Formula; Symmetry; Method; Tuned amount of Fock exchange in the short range [%]; WF spread Ω for the orbital used to tune the hybrid [Å²]
CsZrBrCl6; P-1, #2; an optimally tuned hybrid (PBE-based); 44.1; 1.45
Rb3Lu2InO6; C2/m, #12; an optimally tuned hybrid (PBE-based); 23.3; 3.30
Cs2CdTiSe4; Fddd, #70; an optimally tuned hybrid (PBE-based); 35.8; 6.29
KBi(CO3)2; C2/c, #15; an optimally tuned hybrid (PBE-based); 31.7; 1.83
Hg2SiO4; I41/a, #88; an optimally tuned hybrid (PBE-based); 29.4; 0.93
rock-salt RbF; Fm-3m; an optimally tuned hybrid (PBE-based); 43.8; 0.87
CsICl2; R-3m, #166; an optimally tuned hybrid (PBE-based); 45.8; 2.43